mercury(II) tellurite (P-1, #2) was studied in DFT-r2SCAN, where its bulk modulus K equals 32 GPa.
Within r2SCAN+rVV10 with HSE06 band edges, aluminum replacing zinc in ordered Mg0.5Zn0.5Se (P3m1, #156) is found to have a (1+/0) level relative to the valence band maximum of 2.74 eV and a (1+/0) level's depth below the conduction band minimum of 0.03 eV.
Within DFT-r2SCAN, La2Zn15Al2 (R-3m, #166) is found to have a ΔH_f of -0.30 eV/atom.
Mg6AgZn (I4/mmm) was studied in DFT-r2SCAN, where its Mg–Ag nearest-neighbor distance equals 2.84 Å, its Mg–Zn nearest-neighbor distance equals 2.84 Å and its smallest magnesium–magnesium separation d_min equals 3.12 Å.
Within DFT-PBEsol, NiAs-type titanium arsenide is found to have a phonon contribution to the basal-plane electrical resistivity at 300 K of 50.96 μΩ-cm, a c-axis resistivity due to electron-phonon scattering at 300 K of 24.77 μΩ-cm, an electron-phonon mass enhancement parameter λ of 0.345 and an electron mean free path at 300 K of 3.599 nm.
lithium cyanide (Pnma, #62) was studied in DFT-r2SCAN, where its bulk modulus K equals 8 GPa.
Ti3VMo (C2/m, #12) was studied in DFT-r2SCAN, where its Ti 3d orbital occupancy per atom equals 2.9, its occupied Ti 3d band centre relative to E_F equals -1.36 eV, its V 3d orbital occupancy per atom equals 3.9, its occupied V 3d band centre relative to E_F equals -1.41 eV, its Mo 4d orbital occupancy per atom equals 5.6 and its occupied Mo 4d band centre relative to E_F equals -1.84 eV.
WCoIrRh (I-4m2) was studied in PET-OMat-S (machine-learned potential), where its bulk modulus K equals 265 GPa.
Within DFT-r2SCAN, Fe5Pt4 (I4/mmm, #139) is found to have a V/N of 13.8 Å^3/atom.
ZrMnCoGe (F-43m, #216) was studied in DFT-HSE06, where its softest optical mode frequency at q = 0 (negative if unstable) equals 201.5 cm⁻¹.
Within r2SCAN + SOC, SrTe2 (I4/mcm) (remark: The undoped crystal's own electrons and holes change the coefficient by 10 μV/K or more up to 10¹⁸ per cm³ at 600 K and up to 10¹⁹ at 900 K, and the second set's often at heavier doping and lower temperature too. Those values, of which some even have their sign reversed, hang on the gap, and on giving electrons and holes the same relaxation time. r2SCAN usually makes a gap too narrow. HSE06 gives these bands a gap of 0.84 eV) is found to have an undoped thermopower S at 300 K with relaxation time inversely proportional to the DOS of 728 uV/K, an undoped thermopower S at 600 K with relaxation time inversely proportional to the DOS of 397 uV/K and an undoped thermopower S at 900 K with relaxation time inversely proportional to the DOS of 273 uV/K.
Within DFT-r2SCAN, SmPdTl (P-62m, #189) is found to have a volume-normalised absorption cross-section of a small spherical particle in water over 400–700 nm of 14 μm²/μm³ and a volume-normalised absorption cross-section of a small spherical particle in water over 700–1350 nm of 5.9 μm²/μm³.
Ti2Cr (Cmcm, #63) was studied in DFT-r2SCAN (remark: With all its spins parallel, the crystal lies 50 meV per spin above this order in r2SCAN, which is far less than in the model. So its spins don't follow the model, and none of these values can be relied on), where its Curie–Weiss θ equals -1690 K.
Within DFT (LDA), Li3TlI4 (Cmmm, #65) is found to have a ΔH_f of -1.29 eV/atom.
Within DFT-r2SCAN, ZrWAlC (P-3m1, #164) is found to have a resistivity ρ at 300 K of 33.4 μΩ-cm.
Within QSGW with the vertex, LiTaO2 (P63/mmc) is found to have a vertex-corrected QSGW band gap of 2.97 eV and a vertex-corrected QSGW direct band gap of 2.97 eV.
Ba4BiAsO8 (Cmmm, #65) was studied in vdW-DF-cx, where its calculated bandgap equals 1.71 eV.
Within r2SCAN + SOC, electrons in the conduction band of Ba3Sb2O (Pbam, #55) (remark: The undoped crystal's own electrons and holes change the coefficient by 10 μV/K or more up to 10¹⁸ per cm³ at 600 K and up to 10¹⁹ at 900 K, and the second set's often at heavier doping and lower temperature too. Those values hang on the gap, and on giving electrons and holes the same relaxation time. r2SCAN usually makes a gap too narrow. HSE06 gives these bands a gap of 0.90 eV) is found to have a thermopower at 900 K for a doping level of 1e+18 cm⁻³ of -109 uV/K, a thermopower at 900 K for a doping level of 1e+19 cm⁻³ of -321 uV/K, a thermopower at 900 K for a doping level of 1e+20 cm⁻³ of -301 uV/K and a thermopower at 900 K for a doping level of 1e+21 cm⁻³ of -120 uV/K.
Within BSE on r2SCAN, Bi4MgS7 (Cm, #8) is found to have a S K-edge linear dichroism of 0.41 Mb and an E_CBM − E_peak for the first S K-edge XANES peak (BSE) of -0.4 eV.
Within DFT-HSE06, Fe2Pd9Te (P4/mmm, #123) is found to have a calculated bandgap of 0.00 eV.
Within DFT-r2SCAN, MgSn(PO4)2 (C2/m, #12) (at 300 K) is found to have a size of cubic forces relative to harmonic forces in per cent for classical thermal motion of 13, a percentage share of four-phonon interactions in the scattering of heat-conducting phonons of 6 and a percentage of κ_lat carried by phonon coherences of 3.
A neutral gallium-on-rhodium antisite defect (next to 2 Ga, 2 Pt and 8 Rh) in Rh6PtGa (C2/m, #12) (32-atom cell, from the pure elements) was studied in vdW-DF3-opt2 (remark: doubtful: it includes the strain energy of another functional's geometry), where its E_form equals -0.93 eV.
Within r2SCAN+rVV10, Sn2SiF8 (C2/m, #12) is found to have an energy above the hull (EAH) of 25 meV per atom, a cohesive energy per atom of 4.60 eV/atom, a theoretical density of 4.18 g/cm³ and a formation enthalpy with spin-orbit coupling of -2.883 eV/atom.
Y2Cu3Zn (Cm, #8) was studied in DFT-PBEsol, where its longitudinal wave velocity of the polycrystalline aggregate equals 4.168 km/s, its polycrystalline shear wave velocity equals 1.782 km/s and its Debye characteristic temperature from elastic data equals 230.8 K.